{"compound": "rhombohedral Li2Ni2Ga2Si", "space_group": "R-3m", "method": "PBEsol", "energy of formation [eV/atom]": -0.40}
{"compound": "orthorhombic ScSi2", "space_group": "Cmcm", "method": "MACE-MPA-0 (machine-learned potential)", "energy of formation [eV/atom]": -0.53}
{"compound": "Ba2Ga(OH)7", "space_group": "C2/c", "method": "r2SCAN", "energy of formation [eV/atom]": -1.75}
{"compound": "rhombohedral Ti3Ir3Al2", "space_group": "R3m", "method": "r2SCAN", "energy of formation [eV/atom]": -0.96}
{"compound": "V3B3C", "space_group": "Cmcm", "method": "optB88-vdW", "remark": "doubtful: it includes the strain energy of another functional's geometry", "energy of formation [eV/atom]": -0.72}
{"compound": "Sc2PtP", "space_group": "Amm2", "method": "r2SCAN", "energy of formation [eV/atom]": -1.42}
{"compound": "monoclinic NiRh3O6", "space_group": "P2/m", "method": "r2SCAN", "energy of formation [eV/atom]": -0.91}
{"compound": "CaAlTaO5", "space_group": "C2/c", "method": "r2SCAN+rVV10", "energy of formation [eV/atom]": -3.36}
{"compound": "monoclinic Ru2VO6", "space_group": "Pc", "method": "r2SCAN+U", "energy of formation [eV/atom]": -1.68}
{"compound": "orthorhombic YTe3", "space_group": "Cmcm", "method": "r2SCAN+D4", "energy of formation [eV/atom]": -1.08}
{"compound": "ZrSe3", "space_group": "P21/m", "method": "HSE06", "energy of formation [eV/atom]": -1.23}
{"compound": "orthorhombic Ta3Ir4Cu", "space_group": "Pmmm", "method": "PBEsol", "energy of formation [eV/atom]": -0.44}
{"compound": "wurtzite-derived Zn2SbN3", "space_group": "Cmc2_1", "method": "HSE06+D3", "energy of formation [eV/atom]": 0.06}
{"compound": "PbCu3TeO7", "space_group": "Pnma", "method": "r2SCAN+U", "energy of formation [eV/atom]": -1.05}
{"compound": "monoclinic Cd8Te3Se4S", "space_group": "Cm", "method": "r2SCAN", "energy of formation [eV/atom]": -0.67}
{"compound": "t-ZrO2", "method": "r2SCAN+rVV10", "energy of formation [eV/atom]": -3.78, "observed": "ZrO2 (phase not stated): formation enthalpy -1090 kJ/mol (298 K)"}